compound, space group, theory, result
orthorhombic U(PO4)(OH), Cmce, HSE, computed band-gap energy 3.3 eV
cubic Ar (100)/tetragonal MgAs4 (100), -, r²SCAN+rVV10, work of separation per unit area 0.0728 J/m²; shortest distance across the interface 3.37 Å; interfacial dipole -0.272 eV
orthorhombic rubidium copper silver hydride Rb2CuAgH4, Fddd, r²SCAN shifted to the HSE06 gap, "refractive index along the a axis at 589 nm 2.36; n (E ∥ b, λ = 589 nm) 1.94; refractive index nc at 589 nm 1.92"
monoclinic VOF2, C2, HSE, magnitude of the largest V magnetic moment within atomic spheres 0.77 μB; magnitude of the largest O magnetic moment within atomic spheres 0.13 μB
tetragonal lutetium plutonium oxide LuPuO4, P4/mmm, r²SCAN+U, Pu-site μ_spin magnitude (incl. SOC) 2.77 μB; total spin moment M_spin with spin–orbit coupling (SOC) 2.86 μB per formula unit
W2CSi, Pmn21, MACE-MPA-0 (machine-learned potential), lowest q = 0 optical phonon frequency ν_opt (minus sign if imaginary) 70.31 cm^-1
monoclinic potassium thallium gallium iodide KTl2GaI4, P2/m, r²SCAN+rVV10, 3p orbital population per K atom (occupied states) 6.0; barycentre of the filled part of the K 3p band referenced to the valence band edge Ev -13.44 eV; 6s orbital population per Tl atom (occupied states) 2.0; barycentre of the filled part of the Tl 6s band referenced to the valence band edge Ev -4.42 eV; 6p orbital population per Tl atom (occupied states) 0.9; 4s orbital population per Ga atom (occupied states) 2.0
tetragonal intermetallic Hf2PdZn, P4/mmm, r²SCAN, Hf 5d contribution to N(EF) in states per eV per Hf atom 1.11; Pd 4d contribution to N(EF) in states per eV per Pd atom 0.35; Zn 3d contribution to N(EF) in states per eV per Zn atom 0.015